According to r²SCAN+U, Ce2UO6 (P-3m1) has a theoretical band gap of the insulating spin channel of 3.37 eV.
According to r2SCAN, orthorhombic BaNiPu2N4 (Cmcm) has a theoretical band gap of the insulating spin channel of 1.39 eV.
At the r²SCAN+U level, monoclinic YbTi(PO4)2 (C2/m) shows a theoretical band gap of the insulating spin channel of 3.16 eV.
At the r²SCAN+rVV10 level, orthorhombic K2NiCrSe4 (Fddd) shows a theoretical band gap of the insulating spin channel of 1.89 eV.
According to r²SCAN+rVV10, rhombohedral Rb4Pu3ZrS8 (R-3m) has a theoretical band gap of the insulating spin channel of 2.72 eV.
At the r2SCAN level, monoclinic Li3Rh2PaS6 (C2/m) shows a theoretical band gap of the insulating spin channel of 1.46 eV.
According to r2SCAN, tetragonal Ba8Ca3Nb5O24 (I4/mmm) has a theoretical band gap of the insulating spin channel of 3.09 eV.
According to r²SCAN+U, Ba3Fe2RuO9 (P-3m1) has a theoretical band gap of the insulating spin channel of 1.26 eV.